Computed values

Within r2SCAN with spin–orbit coupling, conduction electrons in hexagonal dysprosium(III) hydride (remark: The undoped crystal's own electrons and holes change the coefficient by 10 μV/K or more up to 10¹⁹ per cm³ at 300 K, up to 10²⁰ at 600 K and up to 10²⁰ at 900 K, and the second set's often at heavier doping and lower temperature too. Those values, of which some even have their sign reversed, hang on the gap, and on giving electrons and holes the same relaxation time. r2SCAN can close a real gap. In the DFT code and without spin-orbit coupling, HSE06 gives these bands a gap of 0.22 eV) is found to have a thermopower at 900 K for a doping level of 1e+18 cm⁻³ of 11 uV/K, a thermopower at 900 K for a doping level of 1e+19 cm⁻³ of -10 uV/K and a thermopower at 900 K for a doping level of 1e+20 cm⁻³ of -111 uV/K.
Conduction electrons in BiCs2F6Rb [Fm-3m] was studied in HSE06 with spin–orbit coupling (remark: The electrons are so heavy that they may hop rather than move in bands, which the calculation assumes), where its thermopower at 900 K for a doping level of 1e+18 cm⁻³ equals -792 uV/K, its thermopower at 900 K for a doping level of 1e+19 cm⁻³ equals -594 uV/K, its thermopower at 900 K for a doping level of 1e+20 cm⁻³ equals -394 uV/K and its thermopower at 900 K for a doping level of 1e+21 cm⁻³ equals -186 uV/K.
Within HSE06 with spin–orbit coupling, p-type conduction in PdS2 (palladium disulfide) [C2/m] is found to have a thermopower at 900 K for a doping level of 1e+18 cm⁻³ of 153 uV/K, a thermopower at 900 K for a doping level of 1e+19 cm⁻³ of 435 uV/K, a thermopower at 900 K for a doping level of 1e+20 cm⁻³ of 260 uV/K and a thermopower at 900 K for a doping level of 1e+21 cm⁻³ of 90 uV/K.
P-type conduction in Bi2ClO4Sm [P4/mmm] was studied in HSE, where its thermopower at 900 K for a doping level of 1e+18 cm⁻³ equals 737 uV/K, its thermopower at 900 K for a doping level of 1e+19 cm⁻³ equals 539 uV/K, its thermopower at 900 K for a doping level of 1e+20 cm⁻³ equals 343 uV/K and its thermopower at 900 K for a doping level of 1e+21 cm⁻³ equals 167 uV/K.
Within r2SCAN with spin–orbit coupling, conduction electrons in Ag2SeO4 (silver(I) selenate) [Fddd] (remark: The undoped crystal's own electrons and holes change the coefficient by 10 μV/K or more up to 10¹⁸ per cm³ at 900 K, and the second set's often at heavier doping and lower temperature too. Those values hang on the gap, and on giving electrons and holes the same relaxation time. r2SCAN usually makes a gap too narrow. HSE06 gives these bands a gap of 2.16 eV) is found to have a thermopower at 900 K for a doping level of 1e+18 cm⁻³ of -433 uV/K, a thermopower at 900 K for a doping level of 1e+19 cm⁻³ of -310 uV/K and a thermopower at 900 K for a doping level of 1e+20 cm⁻³ of -136 uV/K.
Holes in Sr3AlAs3 [Cmce] was studied in HSE06 with spin–orbit coupling, where its thermopower at 900 K for a doping level of 1e+18 cm⁻³ equals 696 uV/K, its thermopower at 900 K for a doping level of 1e+19 cm⁻³ equals 499 uV/K, its thermopower at 900 K for a doping level of 1e+20 cm⁻³ equals 304 uV/K and its thermopower at 900 K for a doping level of 1e+21 cm⁻³ equals 131 uV/K.
Within HSE06 with spin–orbit coupling, p-type conduction in 1T-titanium(IV) selenide is found to have a thermopower at 900 K for a doping level of 1e+18 cm⁻³ of -15 uV/K, a thermopower at 900 K for a doping level of 1e+19 cm⁻³ of -14 uV/K, a thermopower at 900 K for a doping level of 1e+20 cm⁻³ of 3 uV/K and a thermopower at 900 K for a doping level of 1e+21 cm⁻³ of 50 uV/K.
P-type conduction in KOH (caustic potash) [P21/c] was studied in HSE06 with spin–orbit coupling, where its thermopower at 900 K for a doping level of 1e+18 cm⁻³ equals 778 uV/K, its thermopower at 900 K for a doping level of 1e+19 cm⁻³ equals 580 uV/K, its thermopower at 900 K for a doping level of 1e+20 cm⁻³ equals 382 uV/K and its thermopower at 900 K for a doping level of 1e+21 cm⁻³ equals 187 uV/K.